DFT-PBE predicts that Ga2CoMg (Pnma) has a crystallographic density Dx of 5.92 g cm⁻³, a formation energy ΔEcp relative to the most competing phases of -51 meV per atom, an E_coh per atom of 3.22 eV/atom and a D(EF) of 0.19 per eV per atom.

r2SCAN+rVV10 predicts that α-KHF2 (I4/mcm) has a crystallographic density Dx of 2.51 g cm⁻³, a formation energy ΔEcp relative to the most competing phases of -47 meV per atom and an E_coh per atom of 3.72 eV/atom. When it is measured, the density is 2.37 g/cm³.